With PBEsol+DMFT, we obtain for BaIrCoB2 (space group I-4m2) a Sommerfeld coefficient γ of 4.765 mJ/(mol K²). Calculations on FeSc2SiGe (space group Imm2) with PBEsol+DMFT yield a Sommerfeld coefficient γ of 9.795 mJ/(mol K²). With r²SCAN, we obtain for SrAlGeF (space group P4/nmm) a vib. entropy (50 K) of 10.4 J/(mol K), a vib. entropy (100 K) of 37.2 J/(mol K), a vib. entropy (200 K) of 86.0 J/(mol K), a vib. entropy (298 K) of 121.2 J/(mol K), a vib. entropy (600 K) of 187.6 J/(mol K) and a vib. entropy (1000 K) of 238.0 J/(mol K). With PBEsol+DMFT, we obtain for TiIrAl4 (space group Cmmm, #65) a Sommerfeld coefficient γ of 16.218 mJ/(mol K²). With r2SCAN+DMFT at 600 K with a fixed double counting, we obtain for Mn3FeSi4 (space group R3, #146) a magnetic-ion character at the poorer band edge in DMFT, set to 0 if gapless or if a wide band determines the gap of 0.00 % and an electronic heat capacity coefficient by DMFT of 31.12 mJ/(mol K²). With r²SCAN, we obtain for MnAu7 (space group I4/mmm) an energy above the convex hull of 7 meV/atom, a cohesive energy of 3.52 eV/atom, a DOS at E_F of 0.28 per eV per atom, a band-structure Sommerfeld coefficient γ_band of 5.20 mJ/(mol K²), a mass per unit volume of 17.24 g/cm3 and a formation energy per atom including spin-orbit coupling of -0.123 eV/atom. Calculations on BaSnTe2F (space group P4/nmm, #129) with r2SCAN+rVV10 yield an energy above the convex hull of 55 meV/atom, a cohesive energy of 4.08 eV/atom, a DOS at E_F of 0.41 per eV per atom, a band-structure Sommerfeld coefficient γ_band of 4.80 mJ/(mol K²), a mass per unit volume of 6.05 g/cm3 and a formation energy per atom including spin-orbit coupling of -1.767 eV/atom. Calculations on SrGa2Si2O8 (space group P21/c, #14) with r²SCAN yield a vib. entropy (50 K) of 18 J/(mol K), a vib. entropy (100 K) of 64 J/(mol K), a vib. entropy (200 K) of 155 J/(mol K), a vib. entropy (298 K) of 233 J/(mol K), a vib. entropy (600 K) of 412 J/(mol K) and a vib. entropy (1000 K) of 564 J/(mol K). Calculations on Cr3CN (space group Cmcm, #63) with r²SCAN yield an energy above the convex hull of 123 meV/atom, a cohesive energy of 4.80 eV/atom, a DOS at E_F of 0.49 per eV per atom, a band-structure Sommerfeld coefficient γ_band of 5.75 mJ/(mol K²) and a mass per unit volume of 6.35 g/cm3. Calculations on Ni3ZnAlGe5 (space group Immm, #71) with r2SCAN, quasi-harmonic to first order, at constant pressure, with the electrons' part, if any yield a C_P (r²SCAN, T = 300 K) of 244 J/(mol K). Calculations on In4P2AsSb (space group P-42m, #111) with r²SCAN yield a lowest Γ-point phonon frequency excluding acoustic modes (imaginary reported as negative) of 53.04 cm^-1, a linear CTE α_avg (300 K) of 4.897 ppm/K, a Grüneisen γ(300 K) of 0.628, an isobaric heat capacity at 300 K of 187.44 J/(mol K) and an absolute entropy at 298.15 K of 294.08 J/(mol K). With PBEsol+DMFT, we obtain for PdPtBr6 (space group R-3, #148) a Sommerfeld coefficient γ of 24.904 mJ/(mol K²). With r²SCAN, we obtain for La3NiPt2 (space group Pnma, #62) an energy above the convex hull of 22 meV/atom, a cohesive energy of 5.55 eV/atom, a DOS at E_F of 0.69 per eV per atom, a band-structure Sommerfeld coefficient γ_band of 9.84 mJ/(mol K²), a mass per unit volume of 9.60 g/cm3 and a formation energy per atom including spin-orbit coupling of -0.898 eV/atom. Calculations on VMnAl (space group P3m1, #156) with r²SCAN yield a cohesive energy of 4.15 eV/atom, a DOS at E_F of 0.23 per eV per atom, a band-structure Sommerfeld coefficient γ_band of 1.62 mJ/(mol K²) and a mass per unit volume of 5.36 g/cm3. With r²SCAN, we obtain for Rh6CuZn5 (space group Immm, #71) an energy above the convex hull of 30 meV/atom, a cohesive energy of 3.99 eV/atom, a DOS at E_F of 0.82 per eV per atom, a band-structure Sommerfeld coefficient γ_band of 23.2 mJ/(mol K²) and a mass per unit volume of 10.56 g/cm3. Calculations on MgZn2TeO6 (space group C2/c, #15) with r²SCAN yield a vib. entropy (50 K) of 10 J/(mol K), a vib. entropy (100 K) of 41 J/(mol K), a vib. entropy (200 K) of 113 J/(mol K), a vib. entropy (298 K) of 179 J/(mol K), a vib. entropy (600 K) of 326 J/(mol K) and a vib. entropy (1000 K) of 447 J/(mol K). With r²SCAN, we obtain for Zr3O (space group R32) an energy above the convex hull of 0.0 meV/atom, a cohesive energy of 6.50 eV/atom, a DOS at E_F of 0.37 per eV per atom, a band-structure Sommerfeld coefficient γ_band of 3.48 mJ/(mol K²) and a mass per unit volume of 6.69 g/cm3. With r²SCAN, we obtain for MgMnRh14 (space group P4/mmm, #123) an energy above the convex hull of 31 meV/atom, a cohesive energy of 5.18 eV/atom, a DOS at E_F of 1.09 per eV per atom, a band-structure Sommerfeld coefficient γ_band of 41.0 mJ/(mol K²) and a mass per unit volume of 11.4 g/cm3. With r²SCAN, we obtain for Pd3AgAu3 (space group P63/m) an energy above the convex hull of 37 meV/atom, a cohesive energy of 3.71 eV/atom, a DOS at E_F of 0.35 per eV per atom, a band-structure Sommerfeld coefficient γ_band of 5.81 mJ/(mol K²), a mass per unit volume of 14.75 g/cm3 and a formation energy per atom including spin-orbit coupling of -0.086 eV/atom. With PBEsol+DMFT, we obtain for HfMnC (space group P-62m, #189) a Sommerfeld coefficient γ of 4.989 mJ/(mol K²). With r²SCAN, we obtain for SrRhCuSi2 (space group I-4m2, #119) an energy above the convex hull of 95 meV/atom, a cohesive energy of 4.69 eV/atom, a DOS at E_F of 0.55 per eV per atom, a band-structure Sommerfeld coefficient γ_band of 6.50 mJ/(mol K²) and a mass per unit volume of 5.85 g/cm3. Calculations on Y6IrSe5 (space group C2/m) with r²SCAN yield an energy above the convex hull of 0.0 meV/atom, a cohesive energy of 5.60 eV/atom, a DOS at E_F of 0.58 per eV per atom, a band-structure Sommerfeld coefficient γ_band of 16.4 mJ/(mol K²), a mass per unit volume of 6.27 g/cm3 and a formation energy per atom including spin-orbit coupling of -1.892 eV/atom. With r²SCAN, we obtain for YPdGe2 (space group Immm, #71) an energy above the convex hull of 6 meV/atom, a cohesive energy of 4.79 eV/atom, a DOS at E_F of 0.33 per eV per atom, a band-structure Sommerfeld coefficient γ_band of 3.12 mJ/(mol K²) and a mass per unit volume of 7.33 g/cm3. Calculations on ZrSe2 (space group P63mc, #186) with r2SCAN+rVV10 yield a constant-volume heat capacity (Cv, 50 K) of 24.6 J/(mol K), a constant-volume heat capacity (Cv, 100 K) of 51.6 J/(mol K), a constant-volume heat capacity (Cv, 200 K) of 67.5 J/(mol K), a constant-volume heat capacity (Cv, 298 K) of 71.4 J/(mol K), a constant-volume heat capacity (Cv, 600 K) of 74.1 J/(mol K) and a constant-volume heat capacity (Cv, 1000 K) of 74.4 J/(mol K).